According to r²SCAN with independent particles and HSE06's gap, where absorption reaches 1 per μm, Hg2MoO4 (space group Pc) (remark: by direct transitions alone, 0.52 eV above the indirect gap) has an absorption onset (α = 1 μm⁻¹) of 3.46 eV.